Computed values

Q: What does r²SCAN give for ZrNb2C3 (Immm)?
A: The energy above hull is 16 meV/atom, the cohesive energy is 7.67 eV/atom, the states at Fermi level is 0.31 per eV per atom, the unenhanced Sommerfeld coefficient is 4.32 mJ/(mol K²) and the density is 7.35 g/cm³.

Q: What does r²SCAN give for Ca$_{2}$Rh$_{2}$Ge (C2/c, no. 15)?
A: The energy above hull is 0.0 meV/atom, the cohesive energy is 4.49 eV/atom, the states at Fermi level is 0.42 per eV per atom, the unenhanced Sommerfeld coefficient is 4.95 mJ/(mol K²) and the density is 5.81 g/cm³.

Task: estimate the r²SCAN result for Ca$_{3}$CuON$_{2}$ (P4/mmm, no. 123).
Answer: energy above hull 28 meV/atom, cohesive energy 4.64 eV/atom, states at Fermi level 0.29 per eV per atom, unenhanced Sommerfeld coefficient 4.83 mJ/(mol K²) and density 3.64 g/cm³

Task: estimate the r²SCAN result for CaPd$_{14}$Bi (P4/mmm, no. 123).
Answer: energy above hull 29 meV/atom, cohesive energy 4.05 eV/atom, states at Fermi level 1.13 per eV per atom, unenhanced Sommerfeld coefficient 42.7 mJ/(mol K²), density 11.32 g/cm³ and formation energy with spin-orbit coupling -0.174 eV/atom

Q: What does r²SCAN give for Cu$_{2}$NiF$_{5}$ (Cmcm, no. 63)?
A: The energy above hull is 122 meV/atom, the cohesive energy is 3.86 eV/atom, the states at Fermi level is 0.33 per eV per atom, the unenhanced Sommerfeld coefficient is 6.24 mJ/(mol K²) and the density is 4.57 g/cm³.

Q: What does r²SCAN give for Y$_{3}$NiPd$_{2}$In$_{3}$ (P$\bar{6}$2m, no. 189)?
A: The energy above hull is 0.0 meV/atom, the cohesive energy is 4.40 eV/atom, the states at Fermi level is 0.87 per eV per atom, the unenhanced Sommerfeld coefficient is 18.36 mJ/(mol K²) and the density is 7.71 g/cm³.

Q: What does r²SCAN give for MgHfZr2 (P4/mmm)?
A: The energy above hull is 26 meV/atom, the cohesive energy is 4.86 eV/atom, the states at Fermi level is 0.96 per eV per atom, the unenhanced Sommerfeld coefficient is 9.08 mJ/(mol K²), the density is 6.97 g/cm³ and the formation energy with spin-orbit coupling is -0.003 eV/atom.

Q: What does r²SCAN give for VNiAl (Cmcm, no. 63)?
A: The energy above hull is 29 meV/atom, the cohesive energy is 4.75 eV/atom, the states at Fermi level is 0.85 per eV per atom, the unenhanced Sommerfeld coefficient is 6.03 mJ/(mol K²) and the density is 6.07 g/cm³.

Task: estimate the r²SCAN result for TaCrGe (P$\bar{6}$2m, no. 189).
Answer: energy above hull 12 meV/atom, cohesive energy 5.32 eV/atom, states at Fermi level 0.59 per eV per atom, unenhanced Sommerfeld coefficient 4.20 mJ/(mol K²), density 11.11 g/cm³ and formation energy with spin-orbit coupling -0.215 eV/atom

Task: estimate the r²SCAN result for Cu$_{2}$MgO$_{4}$ (P3m1, no. 156).
Answer: energy above hull 60 meV/atom, cohesive energy 4.22 eV/atom, states at Fermi level 0.17 per eV per atom, unenhanced Sommerfeld coefficient 2.73 mJ/(mol K²) and density 5.05 g/cm³

Task: estimate the r²SCAN result for ScHfIrGa (P4mm, no. 99).
Answer: energy above hull 101 meV/atom, cohesive energy 5.87 eV/atom, states at Fermi level 0.48 per eV per atom, unenhanced Sommerfeld coefficient 4.48 mJ/(mol K²), density 11.33 g/cm³ and formation energy with spin-orbit coupling -0.774 eV/atom

Task: estimate the r²SCAN result for WGeAs (C2/m).
Answer: energy above hull 48 meV/atom, cohesive energy 4.91 eV/atom, states at Fermi level 0.11 per eV per atom, unenhanced Sommerfeld coefficient 0.78 mJ/(mol K²), density 10.87 g/cm³ and formation energy with spin-orbit coupling 0.008 eV/atom

Task: estimate the r²SCAN result for Ca$_{2}$IrC$_{2}$ (P$\bar{3}$m1, no. 164).
Answer: energy above hull 0.0 meV/atom, cohesive energy 5.67 eV/atom, states at Fermi level 0.43 per eV per atom, unenhanced Sommerfeld coefficient 5.10 mJ/(mol K²), density 5.34 g/cm³ and formation energy with spin-orbit coupling -0.356 eV/atom

Q: What does r²SCAN give for SrIr$_{2}$In$_{8}$ (Pbam, no. 55)?
A: The energy above hull is 0.0 meV/atom, the cohesive energy is 3.58 eV/atom, the states at Fermi level is 0.18 per eV per atom, the unenhanced Sommerfeld coefficient is 4.7 mJ/(mol K²), the density is 9.21 g/cm³ and the formation energy with spin-orbit coupling is -0.374 eV/atom.

Q: What does r²SCAN give for LiAgAl (P3m1)?
A: The energy above hull is 7 meV/atom, the cohesive energy is 2.90 eV/atom, the states at Fermi level is 0.21 per eV per atom, the unenhanced Sommerfeld coefficient is 1.50 mJ/(mol K²) and the density is 5.08 g/cm³.

Q: What does r²SCAN give for Sc2ZrInN (P4/mmm)?
A: The energy above hull is 32 meV/atom, the cohesive energy is 5.36 eV/atom, the states at Fermi level is 0.49 per eV per atom, the unenhanced Sommerfeld coefficient is 5.80 mJ/(mol K²) and the density is 5.77 g/cm³.

Q: What does r²SCAN give for SrLa$_{2}$Pt$_{2}$ (P4/mbm, no. 127)?
A: The energy above hull is 83 meV/atom, the cohesive energy is 5.14 eV/atom, the states at Fermi level is 0.80 per eV per atom, the unenhanced Sommerfeld coefficient is 9.40 mJ/(mol K²), the density is 9.06 g/cm³ and the formation energy with spin-orbit coupling is -0.909 eV/atom.

Q: What does r²SCAN give for Ca2AgZn7 (P-4m2)?
A: The energy above hull is 37 meV/atom, the cohesive energy is 1.97 eV/atom, the states at Fermi level is 0.45 per eV per atom, the unenhanced Sommerfeld coefficient is 10.7 mJ/(mol K²) and the density is 5.67 g/cm³.

Task: estimate the r²SCAN result for YbCo$_{2}$Al$_{8}$ (Pbam, no. 55).
Answer: energy above hull 0.0 meV/atom, cohesive energy 4.09 eV/atom, states at Fermi level 0.25 per eV per atom, unenhanced Sommerfeld coefficient 6.6 mJ/(mol K²), density 4.88 g/cm³ and formation energy with spin-orbit coupling -0.435 eV/atom

Task: estimate the r²SCAN result for CaPt$_{5}$Sb$_{2}$ (Immm, no. 71).
Answer: energy above hull 137 meV/atom, cohesive energy 4.94 eV/atom, states at Fermi level 0.74 per eV per atom, unenhanced Sommerfeld coefficient 14.08 mJ/(mol K²), density 13.34 g/cm³ and formation energy with spin-orbit coupling -0.456 eV/atom

Q: What does r²SCAN give for Zr4Ir7Sn6 (Im-3m)?
A: The energy above hull is 126 meV/atom, the cohesive energy is 6.00 eV/atom, the states at Fermi level is 0.30 per eV per atom, the unenhanced Sommerfeld coefficient is 12.1 mJ/(mol K²), the density is 12.82 g/cm³ and the formation energy with spin-orbit coupling is -0.555 eV/atom.

Q: What does r²SCAN give for Ca$_{2}$GaSn (P2$_{1}$/m, no. 11)?
A: The energy above hull is 23 meV/atom, the cohesive energy is 3.24 eV/atom, the states at Fermi level is 0.36 per eV per atom, the unenhanced Sommerfeld coefficient is 3.40 mJ/(mol K²), the density is 3.94 g/cm³ and the formation energy with spin-orbit coupling is -0.679 eV/atom.

Task: estimate the r²SCAN result for NbNiCuAl (F$\bar{4}$3m, no. 216).
Answer: energy above hull 76 meV/atom, cohesive energy 4.94 eV/atom, states at Fermi level 0.54 per eV per atom, unenhanced Sommerfeld coefficient 5.08 mJ/(mol K²) and density 7.43 g/cm³

Task: estimate the r²SCAN result for Y$_{2}$CoNi$_{3}$Ge$_{4}$ (P$\bar{4}$m2, no. 115).
Answer: energy above hull 0.0 meV/atom, cohesive energy 4.92 eV/atom, states at Fermi level 0.46 per eV per atom, unenhanced Sommerfeld coefficient 10.8 mJ/(mol K²) and density 7.41 g/cm³